According to PET-OMAD-S+D3(BJ) (machine-learned potential), rhombohedral ZnHgSeTe (space group R3m) has a unit cell volume (hexagonal axes) of 327.6 Å³ and a number of formula units Z of 3.

At the DFT (LDA) level, AlP (space group P63/mmc) shows a unit cell volume of 76.15 Å³ and a number of formula units Z of 2.

At the optPBE-vdW level, CdHg3STe3 (space group Amm2) shows a unit cell volume (16 atoms) of 552.6 Å³ and a volume per atom of 34.54 Å³.

At the LAK level, tetragonal W2VNb (space group P4/mmm) shows a unit cell volume (Z = 1) of 64.98 Å³.